First-principles data

Q: What does r2SCAN give for perovskite strontium hafnium sulfide?
A: The electronic contribution to the dielectric constant is 6.39, the ε_ionic is 14.4, the real part of the refractive index is 2.53, the refractive index anisotropy (Δn) is 0.238, the reflectivity below the band gap is 0.188 and the α_e is 17.5 Å³ per formula unit.

Task: estimate the PET-OMAD-S (machine-learned potential) result for the neutral As vacancy in RuAsO4 (I4_1md) (24-atom cell, from the pure elements).
Answer: ΔE_f 2.84 eV

Task: estimate the r2SCAN result for a configurationally random alloy of Ge1−xSnx (x = 0.256) (Fd-3m).
Answer: average Ge–Ge nearest-neighbor distance 2.49 Å, average first-neighbour Ge–Sn interatomic distance 2.63 Å and average Sn–Sn nearest-neighbor distance 2.77 Å

Q: What does r2SCAN give for zinc-blende boron nitride (+2.25% shear strain between [110] and [001])?
A: The lowest zone-center optical phonon frequency (negative if imaginary) is 1008 cm-1, the Tr(κ_L)/3 at 300 K is 796.0 W m⁻¹ K⁻¹ and the isotopically pure lattice thermal conductivity κ_pure at 300 K, averaged over x, y and z is 1780 W m⁻¹ K⁻¹.
As measured, unstrained BN (zincblende, F-43m) has a thermal conductivity of 7.4 W/(cm K).

Q: What does r2SCAN + spin-orbit coupling give for electrons in the conduction band of monoclinic bismuth scandate?
A: The (PF/τ)_max (600 K) is 9.6 ×10¹⁰ W/(m K² s) and the (PF/τ)_max (900 K) is 18 ×10¹⁰ W/(m K² s).

Q: What does PET-MAD-S 1.6 (machine-learned potential) give for Hf2ZrNbN4 (P-6m2)?
A: The lowest zone-center optical phonon frequency (negative if imaginary) is 91.23 cm-1.

Q: What does r2SCAN give for HfTi2Ga (P4/mmm)?
A: The Ga 4p orbital occupancy per atom is 2.6 and the normalized first moment of the occupied Ga 4p projected density of states about E_F is -2.70 eV.

Q: What does r2SCAN give for Cu2InO4 (I4_1/a)?
A: The energy above the convex hull is 2 meV atom⁻¹, the crystal binding energy relative to isolated atoms is 4.18 eV atom⁻¹ and the D_calc is 7.04 g cm⁻³.

Task: estimate the r2SCAN result for ZnPt2O6 (P-31m).
Answer: Pt spin moment magnitude (with SOC) 0.22 Bohr magnetons, O spin moment magnitude (with SOC) 0.19 Bohr magnetons and total spin moment M_spin with spin–orbit coupling (SOC) 1.77 μB per formula unit

Task: estimate the PET-OMat-S (machine-learned potential) result for Ti3Ir (Immm).
Answer: G_Hill 67.12 GPa, modulus of elasticity (Hill average) 175.4 GPa, Poisson's ratio (Voigt–Reuss–Hill average) 0.307, polycrystalline longitudinal sound velocity 5.221 km/s, polycrystalline shear wave velocity 2.756 km/s and Debye temperature derived from elastic moduli 365.8 K
Experiment gives Ti3Ir (A15, Pm-3n) a Debye temperature of 238 K.

Q: What does r2SCAN give for MgAu14Ge (Amm2)?
A: The plasma frequency ω_p is 5.57 eV, the Fermi velocity v_F (rms) is 8.26 ×10⁵ m/s, the ρ_0 × λ is 14.1 ×10⁻¹⁶ Ω m², the lowest Drude plasma frequency is 5.45 eV, the ω_p,max is 5.79 eV and the product of resistivity and electron mean free path along the most favourable axis is 13.5 ×10⁻¹⁶ Ω m².

Task: estimate the r2SCAN+rVV10 result for CsBeI3 (C2/m).
Answer: splitting of the top two valence bands 0.08 eV

Q: What does r2SCAN with HSE06 band edges give for interstitial Ge in Sr3GeO5 (P4/ncc) (remark: further charges may be stable)?
A: The unpaired electron count at charge +4 is 0.00, the unpaired electron count at charge +2 is 0.00, the unpaired electron count at charge 0 is 0.00, the unpaired electron count at charge -1 is 1 and the unpaired electron count at charge -2 is 0.00.

Q: What does r2SCAN give for RbCd3(CO3)4 (R32)?
A: The saturation magnetization is 0.045 T and the Fermi-level spin polarization is -100 %.

Q: What does PBEsol give for Sc2TiGeC (P4/mmm)?
A: The lowest zone-center optical phonon frequency (negative if imaginary) is 110.1 cm-1.

Q: What does r2SCAN+rVV10 shifted to the HSE06 gap give for CaAgCl4 (I41md)?
A: The refractive index n (λ → ∞) is 2.19, the electronic contribution to the dielectric constant is 4.78, the n at 589 nm is 3.09, the birefringence in the long-wavelength limit is 0.043, the 589 nm birefringence is 0.449 and the photon energy hν at the 1 per micron onset of direct absorption is 1.72 eV.